When Y3CeK4S8 (space group R-3m, no. 166) is calculated with r²SCAN+rVV10, the energy separation to the next valence band of the same spin is 2.05 eV and the energy spacing ΔE between the α- and β-spin valence-band tops is 2.03 eV.
When Rb2NpF8 (space group I4/mmm) is calculated with r2SCAN meta-GGA, the energy separation to the next valence band of the same spin is 1.32 eV and the energy spacing ΔE between the α- and β-spin valence-band tops is 1.42 eV.
We ran r²SCAN+U on Cs3PbCo2F9 (space group P-3m1) and found that its energy separation to the next valence band of the same spin is 0.00 eV.
We ran r²SCAN+U on RaNi2F6 (space group P-31m) and found that its energy separation to the next valence band of the same spin is 0.02 eV.